Computed values

NiRhTe4 (C2/m) / r²SCAN+rVV10 / bulk modulus B 55 GPa
Hf3Fe2Zn (P4/mmm) / r²SCAN / bulk modulus B 134 GPa
Ba2Ag5Zn5 (Amm2) / r²SCAN / bulk modulus B 56 GPa
Cs2TlFeF6 (Fm-3m) / r²SCAN+U / bulk modulus B 41 GPa
Y4Zr2CN5 (C2/m) / PET-OMat-S (machine-learned potential) / bulk modulus B 170 GPa
Mo2RhPd (P4/mmm) / r²SCAN / bulk modulus B 267 GPa
CsPdO6Br (P312) / r²SCAN / bulk modulus B 59 GPa
Zr2N2Se (P6_3/mmc) / r²SCAN / bulk modulus B 160 GPa
Ho5Ru19P12 (P-62m) / r²SCAN / bulk modulus B 226 GPa
La2ZnGa (Pmm2) / GGA-PBEsol / bulk modulus B 44 GPa
Sr2MgPt2Sn3 (Cm) / r²SCAN / bulk modulus B 59 GPa
CoSb2-type RhP2 / r²SCAN / bulk modulus B 181 GPa
Ba2In3Al4Sn (P-4m2) / r²SCAN / bulk modulus B 48 GPa
Ag6ZnSi (P-6m2) / r²SCAN / bulk modulus B 103 GPa
CaLa2TiO6 (R-3) / r²SCAN / bulk modulus B 130 GPa
ZnPt2In (Pmm2) / HSE / bulk modulus B 166 GPa
La3BS6 (Cmc2_1) / r²SCAN / bulk modulus B 62 GPa
Sc4MgGa5 (P4/mmm) / r²SCAN / bulk modulus B 76 GPa
Sr4Mg2BiP3 (Cm) / GGA-PBEsol / bulk modulus B 43 GPa
Mn2Ga3 (P-3m1) / r²SCAN / bulk modulus B 78 GPa
Sc4MgNi (F-43m) / r²SCAN / bulk modulus B 66 GPa
Sc4Ru7As6 (Im-3m) / r²SCAN / bulk modulus B 183 GPa
Er (P6_3/mmc) / OFR2 / bulk modulus B 47 GPa [measured: bulk modulus = 41.1 GPa]
C5H12CuIN2S (P-1) / r²SCAN+rVV10 / bulk modulus B 15 GPa